Computed values

We ran r2SCAN on tetragonal YNi3Si (P4mm, No. 99) and found that its number of electrons in occupied 4d states per Y atom is 2.2, its EF-referenced center of mass of the occupied Y 4d partial DOS is -2.77 eV, its number of electrons in occupied 3d states per Ni atom is 8.9, its EF-referenced center of mass of the occupied Ni 3d partial DOS is -2.11 eV, its number of electrons in occupied 3p states per Si atom is 3.1 and its EF-referenced center of mass of the occupied Si 3p partial DOS is -3.91 eV.
When P42/mnm TaO2(100) on Fm-3m Ar(111) is calculated with r2SCAN+rVV10 (remark: this method failed a lab check: work of separation), the work of interfacial separation is 0.147 J/m^2.
We ran r2SCAN + SOC on hole carriers in tetragonal BaAgTeF (P4/nmm, No. 129) and found that its maximum power factor divided by relaxation time at 300 K is 5.3 ×10¹⁰ W/(m K² s), its maximum power factor divided by relaxation time at 600 K is 10 ×10¹⁰ W/(m K² s) and its maximum power factor divided by relaxation time at 900 K is 18 ×10¹⁰ W/(m K² s).
When Mg_Ge in orthorhombic Mg2GeO4 (Imma, No. 74) is calculated with HSE06, the acceptor ionization energy (0/1-) is 1.20 eV, the charge-state transition level (0/1-) under the CBM is 3.73 eV, the charge-state transition level (1-/2-) referenced to the VBM is 1.77 eV and the charge-state transition level (1-/2-) under the CBM is 3.16 eV.
We ran r2SCAN+rVV10 on monoclinic Ba2SiTe4 (11-2) (P2_1/m, No. 11) and found that its E_surf is 0.41 J/m^2.
We ran r2SCAN on rhombohedral ScMoN2 (R-3m, No. 166) and found that its maximum ρλ over the transport axes is 115 ×10⁻¹⁶ Ω m².
When tetragonal YCo2Si2 (I4/mmm, No. 139) is calculated with SG4, the density of states within about 0.2 eV of the Fermi energy is 0.561 states/eV per atom.
When trigonal BaZrWO6 (P-31c, No. 163) (evaluated at temperature T = 600 K) is calculated with r2SCAN, the 50% quantile of the κL-weighted phonon frequency distribution is 48 cm⁻¹ and the 90% quantile of the κL-weighted phonon frequency distribution is 222 cm⁻¹.
When Ta0.7La0.3O2.2 deposited on monolayer WSe2 is calculated with dielectric-dependent PBE0 (remark: a learned potential made the glass; this method failed its lab check), the theoretical insulator band gap is 5.727 eV.
We ran r2SCAN on hexagonal HfAu6Zn6 (P6/mmm, No. 191) and found that its Drude plasma frequency is 3.90 eV, its rms Fermi velocity ⟨v_F²⟩^(1/2) is 6.65 ×10⁵ m/s, its figure of merit ρ0λ is 24.4 ×10⁻¹⁶ Ω m², its minimum unscreened plasma frequency is 3.38 eV, its max. plasma freq. is 4.77 eV and its resistivity–mean free path product along the best axis is 16.7 ×10⁻¹⁶ Ω m².
When monoclinic Ba2CaIn2P4 (C2/m, No. 12) is calculated with r2SCAN+rVV10, the E_hull is 12 meV per atom, the E_coh is 3.92 eV/atom and the crystal density is 4.60 g/cc.
When Rb2Cu2NpTe4 (C2/m) is calculated with r2SCAN+rVV10, the electron effective mass at 3° from the a axis is 1.2 m0, the electron effective mass along b is 6.5 m0 and the electron effective mass at 3° from the normal to the ab plane is 16 m0.
We ran r2SCAN on tetragonal Ca2Ni6P5 (I4/mmm, No. 139) and found that its nearest-neighbour bond length d(Ni–P) is 2.25 Å and its nearest-neighbour bond length d(Ca–P) is 2.95 Å.
We ran r2SCAN+U on orthorhombic PbBiFeTiO6 (Imm2, No. 44) and found that its average net Bader charge per Pb atom is 1.43 e, its average net Bader charge per Bi atom is 1.95 e, its average net Bader charge per Fe atom is 1.87 e, its average net Bader charge per Ti atom is 2.32 e and its average net Bader charge per O atom is -1.26 e.
When Ca4Pd2Ag (Cm) is calculated with r2SCAN, the Fermi-level density of states is 0.38 per eV per atom.
We ran r2SCAN on BiMgPtO6 (P42nm) and found that its maximum ρλ over the transport axes is 456 ×10⁻¹⁶ Ω m².
When AlB3As4 (R3m) (at 5 GPa) is calculated with AM05, the cell volume per atom is 15.0 Å3/atom.
When orthorhombic AgBi2InS5 (Cmc2_1, No. 36) is calculated with r2SCAN, the Pugh's ratio B/G is 2.68, the longitudinal elastic wave velocity (vl) is 3.11 km s⁻¹, the shear-wave speed cs is 1.55 km s⁻¹, the mean sound velocity vm is 1.74 km s⁻¹, the Debye characteristic temperature is 179 K and the minimum phonon thermal conductivity is 0.41 W m⁻¹ K⁻¹.
When Hf(CN2)2 (Pbcn) is calculated with r2SCAN, the strongest IR peak position is 2116 cm⁻¹, the intensity of the strongest IR band is 9761 km/mol, the IR intensity summed over all modes is 18485 km/mol and the ωLO,max is 2301 cm⁻¹.
When rhombohedral TlBa2IrNb2O9 (R-3m, No. 166) is calculated with HSE06, the theoretical minimum direct band gap is 2.40 eV and the theoretical Eg (with SOC) is 2.13 eV.
When monoclinic AgMnBr3 (C2/m, No. 12) is calculated with HSE06, the theoretical minimum direct band gap is 3.48 eV.
When triclinic C8H13NO7 (P-1, No. 2) is calculated with r2SCAN+rVV10, the cell volume per atom is 8.2 Å3/atom.
When Mg2PdAu4 (I4/mmm) is calculated with r2SCAN, the C11 is 198 GPa, the C12 is 72.0 GPa, the C13 is 88.1 GPa, the C33 is 137 GPa, the C44 is 48.4 GPa and the C66 is 22.8 GPa.
We ran r2SCAN with HSE06 band edges on Ca_Ni in rhombohedral Ca4NiO6 (R-3c, No. 167) (remark: further charges may be stable) and found that its FWHM at 300 K of the luminescence from electron capture by a centre of charge -1 is 0.48 eV.
When rhombohedral RbTl2Al3F12 (R-3m, No. 166) is calculated with r2SCAN, the hole effective mass in the ab plane is 16 m0 and the c-axis hole effective mass is 17 m0.
When tetragonal Cu4Si (I-42m, No. 121) is calculated with r2SCAN, the lowest zone-center optical phonon frequency (negative if imaginary) is 51.02 cm⁻¹.
We ran r2SCAN on monoclinic Rb3SrPu2O9 (Cm, No. 8) and found that its net magnetic moment μ is 0.00 Bohr magnetons per atom.
We ran r2SCAN+rVV10 on orthorhombic MgSn3Br8 (C222, No. 21) and found that its E_hull is 58 meV per atom, its E_coh is 3.00 eV/atom, its crystal density is 4.23 g/cc and its ΔHf (incl. SOC) is -0.983 eV/atom.
When tetragonal TiMnPd6 (P4/mmm, No. 123) (at p = 10 GPa) is calculated with SevenNet-l3i5 (machine-learned potential), the B0 is 218 GPa.
We ran r2SCAN+rVV10 on rhombohedral Zr5As2Te4 (R-3m, No. 166) and found that its average net Bader charge per Zr atom is 1.56 e, its average net Bader charge per As atom is -1.77 e and its average net Bader charge per Te atom is -1.06 e.
We ran r2SCAN on hexagonal Hf3Zr3ZnBi2 (P-62m, No. 189) and found that its B0 is 112 GPa.
When hexagonal Hf3Cu4Ge2 (P-62m, No. 189) is calculated with PBEsol + SOC, the resistivity temperature coefficient α at 300 K is 0.36 % per K, the volume resistivity at 77 K is 11 μΩ cm, the resistivity of a 8 nm nanowire along the most favorable of the three axes at 300 K is 95 μΩ cm, the current-weighted MFP at 300 K is 5.3 nm, the transport relaxation time τtr (Drude model, 300 K) is 15 fs and the Wiedemann–Franz estimate of κe at T = 300 K is 11 W m⁻¹ K⁻¹.